First-principles data

formula  space group  theory  result
ordered Rb₀.₅Na₁.₅Ga₂Se₃  C2/m  r²SCAN+rVV10  electrons per atom (filled shells, Rb 4p) 6.0; band centre from the valence band top (filled shells, Rb 4p) -10.79 eV; electrons per atom (filled shells, Ga 4s) 1.1; band centre from the valence band top (filled shells, Ga 4s) -6.51 eV; electrons per atom (filled shells, Ga 4p) 1.8; electrons per atom (filled shells, Se 4p) 4.8
Bi₂AuPd₂  C2/m  r2SCAN  electrons per atom (filled shells, Pd 4d) 9.4; band centre from the Fermi level (filled shells, Pd 4d) -3.03 eV; electrons per atom (filled shells, Au 5d) 9.7; band centre from the Fermi level (filled shells, Au 5d) -4.29 eV; electrons per atom (filled shells, Bi 6s) 1.9; band centre from the Fermi level (filled shells, Bi 6s) -11.01 eV
Sn₂PdBa  Cmcm  r2SCAN  electrons per atom (filled shells, Sn 5p) 3.0; band centre from the Fermi level (filled shells, Sn 5p) -2.28 eV
YbP₅O₁₄  C2/c  r2SCAN  electrons per atom (filled shells, Yb 5d) 1.1; band centre from the valence band top (filled shells, Yb 5d) -3.86 eV; electrons per atom (filled shells, Yb 4f) 13; band centre from the valence band top (filled shells, Yb 4f) -1.11 eV; electrons per atom (filled shells, P 3p) 1.1; band centre from the valence band top (filled shells, P 3p) -6.08 eV
K2CdZn2Te4  C2/m  r²SCAN+rVV10  electrons per atom (filled shells, K 3p) 6.0; band centre from the valence band top (filled shells, K 3p) -14.48 eV; electrons per atom (filled shells, Cd 4d) 10; band centre from the valence band top (filled shells, Cd 4d) -8.66 eV; electrons per atom (filled shells, Zn 3d) 10; band centre from the valence band top (filled shells, Zn 3d) -7.20 eV
PuCe₂La₃N₆  C2/m  r2SCAN  electrons per atom (filled shells, La 5d) 1.5; band centre from the Fermi level (filled shells, La 5d) -2.44 eV; electrons per atom (filled shells, La 4f) 0.2; band centre from the Fermi level (filled shells, La 4f) -2.34 eV; electrons per atom (filled shells, Ce 5d) 1.6; band centre from the Fermi level (filled shells, Ce 5d) -2.75 eV
Ir₄Ni₃Mo₂  C2/m  r2SCAN  electrons per atom (filled shells, Mo 4d) 5.2; band centre from the Fermi level (filled shells, Mo 4d) -3.44 eV; electrons per atom (filled shells, Ni 3d) 8.8; band centre from the Fermi level (filled shells, Ni 3d) -1.97 eV; electrons per atom (filled shells, Ir 5d) 7.9; band centre from the Fermi level (filled shells, Ir 5d) -3.68 eV
Tl₂Na  I4/mmm  r2SCAN  electrons per atom (filled shells, Tl 6s) 1.6; band centre from the Fermi level (filled shells, Tl 6s) -5.96 eV; electrons per atom (filled shells, Tl 6p) 1.8; band centre from the Fermi level (filled shells, Tl 6p) -2.40 eV
TiNiAsO₆  P-31c  r²SCAN+U  electrons per atom (filled shells, Ni 3d) 8.1; band centre from the valence band top (filled shells, Ni 3d) -2.74 eV; electrons per atom (filled shells, Ti 3d) 1.8; band centre from the valence band top (filled shells, Ti 3d) -3.39 eV; electrons per atom (filled shells, As 4s) 0.6; band centre from the valence band top (filled shells, As 4s) -9.45 eV
InMgCl₃  Pnma  r²SCAN+rVV10  electrons per atom (filled shells, In 5s) 1.9; band centre from the valence band top (filled shells, In 5s) -2.09 eV; electrons per atom (filled shells, In 5p) 0.8; electrons per atom (filled shells, Cl 3p) 5.6; band centre from the valence band top (filled shells, Cl 3p) -3.13 eV
Zn₅Pd₆Si  Immm  r2SCAN  electrons per atom (filled shells, Pd 4d) 9.5; band centre from the Fermi level (filled shells, Pd 4d) -3.69 eV; electrons per atom (filled shells, Zn 3d) 10; band centre from the Fermi level (filled shells, Zn 3d) -7.69 eV; electrons per atom (filled shells, Si 3p) 3.0; band centre from the Fermi level (filled shells, Si 3p) -4.65 eV
NbNi3Zn2  P4/mmm  r2SCAN  electrons per atom (filled shells, Nb 4d) 4.4; band centre from the Fermi level (filled shells, Nb 4d) -2.54 eV; electrons per atom (filled shells, Ni 3d) 9.0; band centre from the Fermi level (filled shells, Ni 3d) -2.03 eV; electrons per atom (filled shells, Zn 3d) 10; band centre from the Fermi level (filled shells, Zn 3d) -7.49 eV
GaNi₃Y₂  P6₃/mmc  r2SCAN  electrons per atom (filled shells, Y 4d) 2.3; band centre from the Fermi level (filled shells, Y 4d) -2.38 eV; electrons per atom (filled shells, Ni 3d) 8.8; band centre from the Fermi level (filled shells, Ni 3d) -1.93 eV; electrons per atom (filled shells, Ga 4s) 1.2; band centre from the Fermi level (filled shells, Ga 4s) -7.13 eV
Ca2AlF7  Pnma  r2SCAN  electrons per atom (filled shells, Al 3p) 0.5; band centre from the valence band top (filled shells, Al 3p) -2.94 eV; electrons per atom (filled shells, F 2p) 5.8; band centre from the valence band top (filled shells, F 2p) -1.50 eV
C₇H₁₂ClNO₃S  P-1  r²SCAN+rVV10  electrons per atom (filled shells, N 2p) 3.9; band centre from the valence band top (filled shells, N 2p) -7.39 eV; electrons per atom (filled shells, S 3p) 3.7; band centre from the valence band top (filled shells, S 3p) -3.23 eV; electrons per atom (filled shells, Cl 3p) 5.6; band centre from the valence band top (filled shells, Cl 3p) -0.67 eV
Ag₂CrO₆P  C2/m  r²SCAN+U  electrons per atom (filled shells, O 2p) 4.9; band centre from the valence band top (filled shells, O 2p) -4.15 eV
MnEuLi₃N₃  R-3  r2SCAN  electrons per atom (filled shells, Eu 5d) 1.2; band centre from the valence band top (filled shells, Eu 5d) -3.78 eV; electrons per atom (filled shells, Eu 4f) 6.8; band centre from the valence band top (filled shells, Eu 4f) -0.31 eV; electrons per atom (filled shells, Mn 3d) 5.3; band centre from the valence band top (filled shells, Mn 3d) -3.97 eV
IrSiS  P2₁/c  r2SCAN  electrons per atom (filled shells, Ir 5d) 7.9; band centre from the valence band top (filled shells, Ir 5d) -2.95 eV; electrons per atom (filled shells, Si 3p) 2.5; band centre from the valence band top (filled shells, Si 3p) -3.77 eV; electrons per atom (filled shells, S 3p) 4.5; band centre from the valence band top (filled shells, S 3p) -4.23 eV
La3MnAlS7  P63  r2SCAN  electrons per atom (filled shells, La 5d) 1.7; electrons per atom (filled shells, La 4f) 0.2; band centre from the valence band top (filled shells, La 4f) -1.84 eV; electrons per atom (filled shells, Mn 3d) 5.3; band centre from the valence band top (filled shells, Mn 3d) -2.59 eV; electrons per atom (filled shells, Al 3p) 1.6
GaCoTlF₆  C2  r²SCAN+U  electrons per atom (filled shells, Tl 6s) 1.9; band centre from the valence band top (filled shells, Tl 6s) -2.08 eV; electrons per atom (filled shells, Tl 6p) 0.3; band centre from the valence band top (filled shells, Tl 6p) -3.91 eV; electrons per atom (filled shells, Co 3d) 7.1; band centre from the valence band top (filled shells, Co 3d) -2.12 eV
AlZn₂PdSc₄  R-3m  r2SCAN  electrons per atom (filled shells, Al 3p) 2.9; band centre from the Fermi level (filled shells, Al 3p) -2.35 eV
MgY₃  Immm  r2SCAN  electrons per atom (filled shells, Y 4d) 2.2; band centre from the Fermi level (filled shells, Y 4d) -0.89 eV
Ti₄VP₆O₂₄  R-3  r²SCAN+U  electrons per atom (filled shells, O 2p) 5.0; band centre from the valence band top (filled shells, O 2p) -4.86 eV
MnRhPdIn  I-4m2  r2SCAN  electrons per atom (filled shells, In 5s) 1.2; band centre from the Fermi level (filled shells, In 5s) -6.60 eV; electrons per atom (filled shells, In 5p) 2.3; band centre from the Fermi level (filled shells, In 5p) -3.73 eV